First-principles data

When Al$_{3}$GaInSb$_{5}$ (space group Imm2) is calculated with r²SCAN+SOC, the conventional cell volume is 608.2 Å³ and the number of formula units Z is 2.
We ran PBEsol+U on ZnCd$_{2}$S$_{2}$Se (space group Imm2) and found that its volume of the conventional unit cell is 283.0 Å³, its number of formula units Z is 2 and its volume per atom is 23.59 Å³.
When PdNb$_{6}$W (space group I4/mmm) is calculated with AM05, the unit cell volume (16 atoms) is 272.2 Å³.
We ran DFT-r2SCAN on antifluorite Rb$_{2}$Te (space group Fm$\bar{3}$m) and found that its cell volume V is 626.8 Å³ and its number of atoms in the cell is 12.
We ran DFT-PBEsol on Ga$_{2}$Ni$_{4}$Y$_{2}$Sr (space group C2/m) and found that its cell volume V is 325.4 Å³ and its number of atoms in the cell is 18.
When Nb$_{4}$CN$_{3}$ (space group Cmmm) is calculated with DFT-PBEsol, the volume of the conventional unit cell is 170.4 Å³, the number of atoms in the cell is 16 and the volume per atom is 10.65 Å³.
When WTeSe (space group P63mc) is calculated with r²SCAN+rVV10, the unit-cell volume (Z = 2) is 138.4 Å³.
When Ti$_{2}$CaO$_{5}$ (space group C2/m) is calculated with DFT-PBEsol, the volume of the conventional unit cell (Z = 4) is 358.4 Å³ and the volume per atom is 11.20 Å³.
When Ni$_{2}$Ir$_{3}$ (space group C2/m) is calculated with HISS, the unit-cell volume is 124.8 Å³ and the number of formula units Z is 2.
When AlIn$_{5}$P$_{4}$As$_{2}$ (space group Cm) is calculated with DFT-PBEsol, the volume of the conventional unit cell (Z = 2) is 607.9 Å³.
When NaLi2BiCl6 (space group R3) is calculated with AM05, the cell volume V (hexagonal axes) is 720.4 Å³ and the number of atoms in the cell is 30.
When Mn$_{4}$CaBaSb$_{4}$ (space group Pm) is calculated with DFT-r2SCAN (remark: doubtful: it relaxed to a cell whose proportions differ from the given one's by over 8%), the unit-cell volume (10 atoms) is 263.1 Å³.
When PbCaLi$_{2}$F$_{8}$ (space group I$\bar{4}$) is calculated with DFT-r2SCAN, the cell volume V (Z = 2) is 281.5 Å³.
We ran r²SCAN+U on Fe7Ti3O15 (space group Cc) and found that its cell volume V is 1040 Å³ and its number of formula units Z is 4.
When CoMnB$_{3}$ (space group Cmcm) is calculated with DFT-r2SCAN, the cell volume (20 atoms) is 154.0 Å³.
We ran PET-OMAD-S (machine-learned potential) on Ag4TeO5 (space group I4/m) and found that its unit cell volume is 272.6 Å³ and its number of formula units Z is 2.